Calculated properties

C8H8BrClO (space group #14)
functional: r2SCAN+rVV10
average Bader charge of C: 0.13 e
average Bader charge of H: 0.08 e
average Bader charge of O: -1.17 e
average Bader charge of Br: -0.18 e
average Bader charge of Cl: -0.27 e

IrCuGaAl (space group #67)
functional: r²SCAN
average Bader charge of Ir: -2.07 e
average Bader charge of Cu: -0.44 e
average Bader charge of Ga: 0.46 e
average Bader charge of Al: 2.04 e